First-principles data

Compound, Space group, System, Theory, Remark, Result
tetragonal CsK₄CuO₂Se, P4/mmm, +1.5% uniaxial strain along [001], DFT-PBEsol, -, lowest zone-center optical phonon frequency (negative if imaginary) 50.37 cm-1
orthorhombic Nb₅Sn, Cmmm, -, DFT-PBEsol, -, lowest zone-center optical phonon frequency (negative if imaginary) 89.29 cm-1
Pb2SeTe, P4/nmm, -, DFT-HSE06, -, lowest zone-center optical phonon frequency (negative if imaginary) -42.71 cm-1
tetragonal ordered Sr₀.₅Ca₀.₅O, I4₁/amd, -, SOGGA11, -, lowest zone-center optical phonon frequency (negative if imaginary) 107.4 cm-1; average high-frequency dielectric constant 4.030; mean long-wavelength refractive index 2.007; Δn (ne − no) -0.005
tetragonal WCo₃In₂, P4/mmm, -, DFT-PBEsol, -, lowest zone-center optical phonon frequency (negative if imaginary) 80.81 cm-1
trigonal GeSi₁₀C, P3m1, "+1.5% biaxial strain in the (11-20) plane, other dimensions held", DFT-r2SCAN, -, lowest zone-center optical phonon frequency (negative if imaginary) 70.00 cm-1
monoclinic RbCl₂, C2/m, on the lattice of CsCl2, PET-OMAD-S (machine-learned potential), -, lowest zone-center optical phonon frequency (negative if imaginary) 21.61 cm-1
trigonal ZrSiC₂, P3m1, at 7.5 GPa, SOGGA11, -, lowest zone-center optical phonon frequency (negative if imaginary) 169.8 cm-1
tetragonal CuGa₃As₂Se₂, P4̄m2, -, PET-MAD-S 1.6 (machine-learned potential), -, lowest zone-center optical phonon frequency (negative if imaginary) 58.25 cm-1
MgZnSe2, Pmc21, -, DFT-PBEsol, -, lowest zone-center optical phonon frequency (negative if imaginary) 47.36 cm-1; average high-frequency dielectric constant 5.873; average κL at 300 K 9.776 W m-1 K-1; lattice thermal conductivity (κxx + κyy + κzz)/3 at 300 K with one isotope per element 10.18 W m-1 K-1; mean long-wavelength refractive index 2.423
tetragonal CoSi₂, I4/mcm, at 4.5 GPa, DFT-PBEsol, -, lowest zone-center optical phonon frequency (negative if imaginary) 179.2 cm-1
rhombohedral Ga₄PAsSb₂, R3m, at 6 GPa, DFT-PBEsol, -, lowest zone-center optical phonon frequency (negative if imaginary) 34.34 cm-1
Ir2NiAgAl4, Cmmm, -, DFT-HSE06, -, lowest zone-center optical phonon frequency (negative if imaginary) 93.72 cm-1
hexagonal Mg₃N₂, P6₃/mmc, +3% biaxial strain in the (0001) plane, DFT-PBEsol, -, lowest zone-center optical phonon frequency (negative if imaginary) 140.3 cm-1
trigonal BaSi₂, P3̄m1, "+1.5% biaxial strain in the (10-10) plane, other dimensions held", DFT-HSE06, -, lowest zone-center optical phonon frequency (negative if imaginary) 130.7 cm-1
orthorhombic ZrInSb₂, Amm2, -, DFT-PBEsol, -, lowest zone-center optical phonon frequency (negative if imaginary) 62.70 cm-1; electron-phonon coupling constant λ 0.385; electron mean free path at 300 K 11.46 nm
cubic NaYRuH₆, F4̄3m, "-2.4% biaxial strain in the (111) plane, other dimensions held", DFT-PBEsol, -, lowest zone-center optical phonon frequency (negative if imaginary) 182.4 cm-1; average high-frequency dielectric constant 5.658; mean long-wavelength refractive index 2.379; Δn (ne − no) -0.005
tetragonal YAuP₂, I4̄m2, -, DFT-HSE06, -, lowest zone-center optical phonon frequency (negative if imaginary) -79.23 cm-1
tetragonal LaRhSn₃, I4mm, -, DFT-HSE06, -, lowest zone-center optical phonon frequency (negative if imaginary) 72.25 cm-1
orthorhombic In₂Au₄AsBi, Fmmm, on the lattice of In2Au4SbBi, DFT-PBEsol, -, lowest zone-center optical phonon frequency (negative if imaginary) 14.83 cm-1
RbLi2SbBr6, R-3, +0.8% biaxial strain in the (0001) plane, DFT-r2SCAN, -, lowest zone-center optical phonon frequency (negative if imaginary) 39.77 cm-1
Sr2Cu2CoO2S2, I4/mmm, -, DFT-PBEsol, -, lowest zone-center optical phonon frequency (negative if imaginary) 72.04 cm-1
Cs3RbAu2AsP, Pm, on the lattice of Cs3KAu2AsP, DFT-PBEsol, -, lowest zone-center optical phonon frequency (negative if imaginary) 36.66 cm-1
orthorhombic Hf₂CrN₃, Immm, -1.5% biaxial strain in the (001) plane, DFT-PBEsol, -, lowest zone-center optical phonon frequency (negative if imaginary) 135.8 cm-1
rhombohedral NaYIn₂Br₆, R3, -, DFT-PBEsol, -, lowest zone-center optical phonon frequency (negative if imaginary) 38.78 cm-1; average high-frequency dielectric constant 4.108; mean long-wavelength refractive index 2.027; Δn (ne − no) -0.051
tetragonal Mg₂PtPd, P4/mmm, -, DFT-HSE06, -, lowest zone-center optical phonon frequency (negative if imaginary) 91.97 cm-1
CdZnSSe, P-4m2, -, DFT-PBEsol, -, lowest zone-center optical phonon frequency (negative if imaginary) 42.32 cm-1
tetragonal Mn₄Al₃Si, P4/mmm, -, MACE-MPA-0 (machine-learned potential), doubtful: it relaxed to a cell whose proportions differ from the given one's by over 8%, lowest zone-center optical phonon frequency (negative if imaginary) 99.73 cm-1
tetragonal Ga₂AlPAs₂, I4̄m2, -, DFT-r2SCAN, -, "lowest zone-center optical phonon frequency (negative if imaginary) 87.24 cm-1; average κL at 300 K 45.30 W m-1 K-1; κL (⊥ c, 300 K) 50.45 W m-1 K-1; lattice thermal conductivity (κxx + κyy + κzz)/3 at 300 K with one isotope per element 46.55 W m-1 K-1"
cubic TiCu₂Al, Fm3̄m, +2% biaxial strain in the (110) plane, DFT-HSE06, -, lowest zone-center optical phonon frequency (negative if imaginary) 128.8 cm-1
tetragonal BeHg₂Zn₂Se₅, I4̄m2, -1.2% uniaxial strain along [100], DFT-r2SCAN, -, lowest zone-center optical phonon frequency (negative if imaginary) 21.23 cm-1
orthorhombic CrIrS, Cmcm, -, r2SCAN+D3(BJ), -, lowest zone-center optical phonon frequency (negative if imaginary) 125.6 cm-1